Computed values

1. Pnma SnS(100) on F-43m BeTe(110): r2SCAN+rVV10 with HSE06 band edges hole barrier from the film into the substrate 0.62 eV, electron barrier from the substrate into the film -0.54 eV
2. trigonal MgBr2(0001)/cubic Rb2S(111) heterojunction: r2SCAN+rVV10 with HSE06 band edges hole barrier from the film into the substrate -4.17 eV, electron barrier from the substrate into the film -1.67 eV